First-principles data

formula & symmetry & functional & remark & result \\
\hline
PtMoO4 & P4/n & r2SCAN+U & - & volume of the conventional unit cell 195.6 Å³; number of atoms in the cell 12; volume per atom 16.30 Å³ \\
rhombohedral Ti$_{2}$W$_{3}$ & R$\bar{3}$m & EAM (force field) & - & volume of the conventional unit cell (hexagonal axes) 251.2 Å³; number of formula units Z 3 \\
hexagonal Mo$_{3}$Rh$_{2}$Co & P$\bar{6}$m2 & HSE & doubtful & volume of the conventional unit cell 84.93 Å³; number of formula units Z 1 \\
LiBiMnBr6 & P-31c & r2SCAN+U+rVV10 & - & volume of the conventional unit cell (18 atoms) 512.5 Å³ \\